When amorphous Si0.62Al0.38O1.55N0.17 is calculated with r2SCAN+rVV10 (remark: a learned potential made the glass), the vibrational entropy at 300 K is 1.60 k_B per atom and the zero-point energy is 100 meV/atom. We ran r2SCAN+rVV10 on Ba5Sb3 (P63/mcm, No. 193) and found that its vibrational entropy (50 K) is 100.0 J/(mol K), its vibrational entropy (100 K) is 210.4 J/(mol K), its vibrational entropy (200 K) is 340.8 J/(mol K), its vibrational entropy (298 K) is 419.2 J/(mol K), its vibrational entropy (600 K) is 557.6 J/(mol K) and its vibrational entropy (1000 K) is 659.2 J/(mol K). We ran DFT-r2SCAN on pyrite-type MgSe2 and found that its vibrational entropy (50 K) is 10.2 J/(mol K), its vibrational entropy (100 K) is 33.6 J/(mol K), its vibrational entropy (200 K) is 73.2 J/(mol K), its vibrational entropy (298 K) is 100.2 J/(mol K), its vibrational entropy (600 K) is 150.9 J/(mol K) and its vibrational entropy (1000 K) is 188.7 J/(mol K). When Ba6Ag5Zn (Cmmm) is calculated with DFT-r2SCAN, the energy above hull is 42 meV/atom, the cohesive energy is 2.55 eV/atom, the states at Fermi level is 0.96 per eV per atom, the unenhanced Sommerfeld coefficient is 27.1 mJ/(mol K²) and the density is 5.81 g/cm³.